Task: estimate the optB86b-vdW result for hexagonal Ti2MoS4Se2 (P-6m2, No. 187).
Answer: DOS near E_F (about ±0.2 eV) 0.478 states/eV per atom

Task: estimate the BLYP result for TiCr5 (C2/m).
Answer: DOS near E_F (about ±0.2 eV) 0.726 states/eV per atom